{"formula": "In5O2", "sg": "P-3m1", "case": "spin-orbit: if heavy", "xc": "isotropic Eliashberg theory in r²SCAN", "superconducting temperature by isotropic Eliashberg theory [K]": 4.8}
{"formula": "triclinic C14H32N2O8P2", "sg": "P-1, #2", "xc": "DFT-HSE06", "calculated least direct gap [eV]": 5.76, "calculated band gap with spin-orbit coupling [eV]": 5.67}
{"formula": "Ag2Pd(SO4)2", "sg": "P-1", "xc": "DFT-r2SCAN", "electron mass (at 18° from [110]) [m_e]": 4.0, "electron mass (at 2° from [1−10]) [m_e]": 7.7, "electron mass (normal to the ab plane) [m_e]": 41}
{"formula": "monoclinic Sr2PtSnO6", "sg": "P2_1/c, #14", "case": "for T = 300 K", "xc": "DFT-r2SCAN", "frequency below which heat is carried in 100 nm grains (50%) [cm-1]": 74, "frequency below which heat is carried in 100 nm grains (90%) [cm-1]": 348}
{"formula": "tetragonal K5AgO2S", "sg": "P4/mmm, #123", "xc": "optB86b-vdW", "volume [Å³/atom]": 27.3}
{"formula": "monoclinic Zr4Ta2C5", "sg": "C2/m, #12", "xc": "DFT-r2SCAN", "bulk modulus [GPa]": 222}
{"formula": "trigonal KHgSbBr6", "sg": "P312, #149", "xc": "r²SCAN+rVV10", "energy above hull [meV/atom]": 46, "cohesive energy [eV/atom]": 2.37, "density [g/cm³]": 4.47, "formation energy with spin-orbit coupling [eV/atom]": -0.879}
{"formula": "tetragonal La2TaIr4Si3", "sg": "P-4m2, #115", "xc": "DFT-r2SCAN", "states at the Fermi level per eV per atom of its element (La 5d)": 0.93, "states at the Fermi level per eV per atom of its element (La 4f)": 0.12, "states at the Fermi level per eV per atom of its element (Ta 5d)": 1.80, "states at the Fermi level per eV per atom of its element (Ir 5d)": 0.37, "states at the Fermi level per eV per atom of its element (Si 3p)": 0.30}
{"formula": "tetragonal ordered AgIn0.5Ga0.5Te2", "sg": "I-42m, #121", "case": "(102) slab, Ag2InGaTe4-terminated, with Ag2InGaTe4 beneath, from the bulk band edges", "xc": "DFT-HSE06", "surface ionization energy [eV]": 5.31}
{"formula": "monoclinic Rb4RuO4", "sg": "C2/m, #12", "xc": "r²SCAN shifted to the HSE06 gap", "refractive index at 589 nm (at 33° from a)": 1.85, "refractive index at 589 nm (at 22° from b)": 2.17, "refractive index at 589 nm (at 54° from c)": 2.23}
{"formula": "tetragonal Y2Rh5InAl2", "sg": "P4/mbm, #127", "xc": "DFT-r2SCAN", "resistivity times mean free path along worst axis [×10⁻¹⁶ Ω m²]": 32.9}
{"formula": "monoclinic VRe", "sg": "P2_1/m, #11", "xc": "PBEsol+DMFT", "largest lasting moment of a d shell in the paramagnet [μB]": 0.114, "largest instantaneous moment of a d shell [μB]": 1.804, "mass enhancement of the quasiparticles": 1.138}